Calculated properties

| crystal | space group | functional | result |
|---|---|---|---|
| Li2CrF4 | C2/m | PBEsol+DMFT | maximum PM-phase persistent d-shell moment 3.917 Bohr magnetons; largest instantaneous d-shell magnetic moment 3.946 Bohr magnetons |
| monoclinic BaCoF$_4$ | Cc | r2SCAN+U | mean Bader effective charge Q$_B$ of Ba 1.74 e; mean Bader effective charge Q$_B$ of Co 1.53 e; mean Bader effective charge Q$_B$ of F -0.82 e |